DFT results

r²SCAN gives Ba2Au7In (P-4m2) a plasma frequency of 4.16 eV, a rms Fermi velocity of 6.57 ×10⁵ m/s, a resistivity times mean free path of 19.5 ×10⁻¹⁶ Ω m², a lowest plasma frequency of 3.83 eV, a highest plasma frequency of 4.32 eV and a resistivity times mean free path along best axis of 18.3 ×10⁻¹⁶ Ω m².
r²SCAN gives Mg₃Au₇ (No. 12) a states at the Fermi level of 0.27 per eV per atom.
r²SCAN gives AgPdF₃ (No. 11) (at 300 K) a lattice thermal conductivity (a) of 1.1 W/(m K), a lattice thermal conductivity (b) of 2.5 W/(m K) and a lattice thermal conductivity (c) of 1.5 W/(m K).
r2SCAN+rVV10 predicts that the (203) face of F (No. 64) has a surface energy of 0.1 J/m².
r2SCAN+rVV10 predicts that I4/mmm NbPd3(001) on Pnma Na2S5(011) (remark: this method failed a lab check: work of separation) has a work of separation of 3.51 J/m².
r2SCAN+rVV10 gives Rb4H2ClF (P2/m) an electron density of states mass of 0.52 m_e, an effective density of conduction states at 300 K of 9.4e+18 per cm³, a distance to the next conduction band of 0.54 eV, a hole mass of 9.5 m_e, a hole density of states mass of 9.7 m_e and an effective density of valence states at 300 K of 7.6e+20 per cm³.
r2SCAN+rVV10 predicts that SiSb₂S₄ (No. 166) has an electron effective mass of 0.25 electron masses.
r2SCAN+rVV10 predicts that Zr₂Se₃S₃ (No. 6) (at 600 K) has a median speed (heat carriers along the worst direction) of 1.4 km/s and a median lifetime (heat carriers along the worst direction) of 39 ps.
HSE gives a neutral Y vacancy (site 2 of 3) in Y5S6 (C2/m) (33-atom cell) a density of states within about 0.4 eV of the Fermi level of 0.264 states/eV per atom.
r²SCAN gives Ca₃Rh₂Sb₃ (No. 63) a resistivity times mean free path along worst axis of 37.9 ×10⁻¹⁶ Ω m².
r²SCAN predicts that MgAg₅Au₆ (No. 65) has a computed band gap of 0.0 eV.
r²SCAN gives D8m V₅Si₃ a resistivity times mean free path along worst axis of 17.1 ×10⁻¹⁶ Ω m².